Computed values

Q: What does r2SCAN+rVV10 give for AuYTe2 in Cm, no. 8?
A: The bulk over shear modulus is 2.79, the longitudinal sound speed is 2.51 km/s, the transverse sound speed is 1.24 km/s, the mean sound speed is 1.39 km/s, the Debye temperature is 135 K and the minimum lattice thermal conductivity is 0.29 W/(m K).

Q: What does r2SCAN give for WZr2ZnO8 in P-1, no. 2?
A: The energy of formation is -2.84 eV/atom.

Task: estimate the r2SCAN+U result for NpKCsCl6 in P-31c, no. 163.
Answer: site moments (Np) 2.88 μB

Q: What does r2SCAN give for FeCr3Hf2 in C2/m, no. 12?
A: The density is 10.4 g/cm³.

Task: estimate the r2SCAN result for AlGa3N3P in R3m, no. 160.
Answer: hole mass (harmonic mean over directions) 0.379 m_e

Q: What does LDA give for Zr2Hf2O in P-3m1, no. 164?
A: The density of states within about 0.2 eV of the Fermi level is 0.841 states/eV per atom.

Q: What does r2SCAN+rVV10 give for C11H18O4 in P-1, no. 2?
A: The electrons per atom (filled shells, C 2p) is 2.8, the band centre from the valence band top (filled shells, C 2p) is -4.18 eV, the electrons per atom (filled shells, H 1s) is 0.7, the band centre from the valence band top (filled shells, H 1s) is -4.31 eV, the electrons per atom (filled shells, O 2p) is 4.5 and the band centre from the valence band top (filled shells, O 2p) is -3.20 eV.

Q: What does r2SCAN with spin–orbit coupling give for C11H13N3O3 in P21?
A: The valence spin splitting is 0.00 meV and the conduction spin splitting is 0.00 meV.

Task: estimate the r2SCAN+U ΔSCF, scaled to measurement result for AlGa3Sr4Li4N8 in P1, no. 1.
Answer: estimated energy of Ce³⁺'s lowest 4f-5d absorption 2.07 eV

Task: estimate the HSE06 result for a N substitutional on O (NO) in barium zirconium borate in R-3, no. 148.
Answer: transition level above valence band (+1/0) 1.15 eV, transition level below conduction band (+1/0) 4.91 eV, transition level above valence band (0/-1) 2.43 eV and transition level below conduction band (0/-1) 3.62 eV

Q: What does r2SCAN give for W2CaB6 in Immm, no. 71?
A: The states at the Fermi level per eV per atom of its element (Ca 3d) is 0.14, the states at the Fermi level per eV per atom of its element (W 5d) is 0.63 and the states at the Fermi level per eV per atom of its element (B 2p) is 0.17.

Q: What does HSE06 give for CaTiIr2Ge in I-4m2?
A: The volume is 18.4 Å³/atom.

Task: estimate the r2SCAN result for AlZn5La2 in Cmcm, no. 63.
Answer: electrons per atom (filled shells, La 5d) 2.8, band centre from the Fermi level (filled shells, La 5d) -1.85 eV, electrons per atom (filled shells, La 4f) 0.2, band centre from the Fermi level (filled shells, La 4f) -1.24 eV, electrons per atom (filled shells, Zn 3d) 10 and band centre from the Fermi level (filled shells, Zn 3d) -7.25 eV

Q: What does r2SCAN+rVV10 give for BiMgBa2As in Cmc21, no. 36 (at a temperature of 300 K)?
A: The lattice thermal conductivity (a) is 2.8 W/(m K), the lattice thermal conductivity (b) is 1.2 W/(m K) and the lattice thermal conductivity (c) is 1.9 W/(m K).

Task: estimate the r2SCAN result for TiCoS2 in Pnma, no. 62.
Answer: field gradient Vzz (Co) -5.75 ×10²¹ V/m², field gradient's asymmetry (Co) 0.20, quadrupole coupling size (Co) 58.4 MHz, highest NQR line (Co) 12.5 MHz, field gradient Vzz (Ti) 4.58 ×10²¹ V/m² and field gradient's asymmetry (Ti) 0.44

Task: estimate the HSE06 result for an As substitutional on Ge (AsGe) in Sr3GeO5 in P4/ncc, no. 130.
Answer: transition level above valence band (+1/-1) 3.24 eV and transition level below conduction band (+1/-1) 1.39 eV

Task: estimate the r2SCAN result for TiRu deposited on ZnTe(110).
Answer: interface energy 1.39 J/m²

Task: estimate the r2SCAN+rVV10 result for Hg2Ta2O7 in Fd-3m.
Answer: density 10.19 g/cm³, energy above competing phases -26 meV/atom and cohesive energy 5.67 eV/atom

Q: What does r2SCAN give for strontium monogermanide in Pnma, no. 62?
A: The reflectance (450 nm) is 40 %, the reflectance (550 nm) is 47 %, the reflectance (633 nm) is 42 % and the reflectance (650 nm) is 41 %.

Task: estimate the r2SCAN+rVV10 result for Mg2SrSb2 in P-3m1, no. 164.
Answer: gap slope with pressure -30.2 meV/GPa, calculated gap slope with log volume 1.29 eV, calculated least direct gap slope with log volume -1.97 eV and hydrostatic bulk modulus 42.6 GPa

Task: estimate the r2SCAN with HSE06 band edges result for a Sc substitutional on Mg (ScMg) in Os2Mg4LiH13 in P63/mmc, no. 194 (Wyckoff position 4f (1/3, 2/3, 0.55), in equilibrium with the host's decomposition products) (remark: further charges may be stable).
Answer: formation energy with Fermi level at valence band top (charge +1) -2.65 eV and formation energy with Fermi level at valence band top (charge -1) 5.61 eV

Task: estimate the r2SCAN+SOC result for Na substituting for Sr (next to 4 Ag and 3 Ga) in Sr2AgGa in P21/m (1 in 16) (remark: doubtful: it includes the strain energy of another functional's geometry).
Answer: substitution energy 0.71 eV

Task: estimate the r2SCAN+rVV10 result for NbKI3Cl3 in R3m, no. 160.
Answer: energy above hull 74 meV/atom, cohesive energy 3.23 eV/atom, density 3.33 g/cm³ and formation energy with spin-orbit coupling -1.230 eV/atom

Q: What does r2SCAN+rVV10 give for Mo3Te2Se7Br10 in P-1, no. 2?
A: The energy of formation is -0.52 eV/atom.